CaHg2CdF8 (space group I-4m2, tetragonal) by r2SCAN + SOC → valence-band spin splitting 0.00 meV, spin-splitting energy ΔE (CB) 0.00 meV
Ba4Ga(CN2)N3 (space group P21/c, monoclinic) by r2SCAN + SOC → valence-band spin splitting 0.00 meV, coefficient α of the SOC-induced valence-band spin splitting 0.00 eV Å, spin-splitting energy ΔE (CB) 0.00 meV, linear spin-splitting coefficient of the conduction band 0.00 eV Å
CsMgZnCl5 (space group C2/c, monoclinic) by r2SCAN + SOC → valence-band spin splitting 0.00 meV, coefficient α of the SOC-induced valence-band spin splitting 0.00 eV Å, spin-splitting energy ΔE (CB) 0.00 meV, linear spin-splitting coefficient of the conduction band 0.00 eV Å
AgHgAlF6 (space group P-31c, trigonal) by r2SCAN + SOC → valence-band spin splitting 0.00 meV, coefficient α of the SOC-induced valence-band spin splitting 0.00 eV Å, spin-splitting energy ΔE (CB) 0.00 meV, linear spin-splitting coefficient of the conduction band 0.00 eV Å
barite-type CsClO4 by r2SCAN + SOC → valence-band spin splitting 0.00 meV, coefficient α of the SOC-induced valence-band spin splitting 0.00 eV Å, spin-splitting energy ΔE (CB) 0.00 meV, linear spin-splitting coefficient of the conduction band 0.00 eV Å
ZnNi(CN)4 (space group P42/mcm, tetragonal) by r2SCAN + SOC → valence-band spin splitting 0.00 meV, coefficient α of the SOC-induced valence-band spin splitting 0.00 eV Å, spin-splitting energy ΔE (CB) 0.00 meV, linear spin-splitting coefficient of the conduction band 0.00 eV Å
TlInS2-III (space group P63/mmc) by r2SCAN + SOC → valence-band spin splitting 0.00 meV, coefficient α of the SOC-induced valence-band spin splitting 0.00 eV Å, spin-splitting energy ΔE (CB) 0.00 meV, linear spin-splitting coefficient of the conduction band 0.00 eV Å
CaCd5Cl12 (space group C2/m, monoclinic) by r2SCAN + SOC → valence-band spin splitting 0.00 meV, coefficient α of the SOC-induced valence-band spin splitting 0.00 eV Å, spin-splitting energy ΔE (CB) 0.00 meV, linear spin-splitting coefficient of the conduction band 0.00 eV Å
Na2HgO2 (space group I4/mmm, tetragonal) by r2SCAN + SOC → valence-band spin splitting 0.00 meV, coefficient α of the SOC-induced valence-band spin splitting 0.00 eV Å, spin-splitting energy ΔE (CB) 0.00 meV, linear spin-splitting coefficient of the conduction band 0.00 eV Å
C2H5ClN6PbS (space group P21/c, monoclinic) by r2SCAN + SOC → valence-band spin splitting 0.00 meV, coefficient α of the SOC-induced valence-band spin splitting 0.00 eV Å, spin-splitting energy ΔE (CB) 0.00 meV, linear spin-splitting coefficient of the conduction band 0.00 eV Å
KTlSe3 (space group Cmc21, orthorhombic) by r2SCAN + SOC → valence-band spin splitting 14 meV, spin-splitting energy ΔE (CB) 160 meV
Rb2AgSbS4 (space group P21/c, monoclinic) by r2SCAN + SOC → valence-band spin splitting 0.00 meV, coefficient α of the SOC-induced valence-band spin splitting 0.00 eV Å, spin-splitting energy ΔE (CB) 0.00 meV, linear spin-splitting coefficient of the conduction band 0.00 eV Å